Computed values

Task: estimate the r2SCAN+rVV10 result for Cd(C<sub>4</sub>H<sub>3</sub>N<sub>2</sub>Cl)<sub>2</sub>(SCN)<sub>2</sub> (space group P-1, #2).
Answer: VB1–VB2 splitting 0.06 eV